Calculated properties

r²SCAN+D3(BJ) gives HgPtCl6 [C2/m] a unit cell volume of 393.3 Å³, a number of atoms in the cell of 16 and a volume per atom of 24.58 Å³.